Mn7AsP3 [P-6m2]
functional: PBEsol+DMFT
computed band gap: 0.00 eV

Sr2Mg3Au6 [R-3c]
functional: r²SCAN
computed band gap: 0.00 eV

alpha-YC2
functional: PBEsol
computed band gap: 0.00 eV
measured: band gap = 0 eV (CaC2 type (C11a), body-centred tetragonal, a metal, no gap)

La5Zn4Al [P4/mmm]
functional: r²SCAN
computed band gap: 0.00 eV

C5H5ClIN [P21/m], -0.75% uniaxial strain along [001]
functional: HSE06+D3
computed band gap: 3.07 eV

Hf3B4 [Immm]
functional: r²SCAN
computed band gap: 0.00 eV

HfAlC2 [P4/mmm], ε_[001] = +2.4%, uniaxial
functional: vdW-DF-cx
computed band gap: 0.00 eV

Sn3AsSe6 [P21/m]
functional: HSE06
computed band gap: 0.00 eV

PbTe [P63/mmc]
functional: LDA
computed band gap: 0.00 eV
measured: PbTe (Fm-3m): band gap = 0.3 eV (298 K)

Na2GeMoN4 [I-4]
functional: DD-RSH-CAM
computed band gap: 3.65 eV

AgScSeS [R3m]
functional: HSE06
computed band gap: 1.94 eV

PtH14C10O4 [P-1]
functional: HSE06
computed band gap: 3.51 eV

Ba2CuSe3 [Pnma]
functional: r²SCAN
computed band gap: 0.00 eV

CuF3 [P6322], -2% biaxial strain in the (10-10) plane
functional: HSE06
computed band gap: 0.40 eV

Y2RhAgAl4 [Amm2]
functional: HSE06
computed band gap: 0.00 eV

La3SnO [Pm-3m]
functional: HISS
computed band gap: 0.00 eV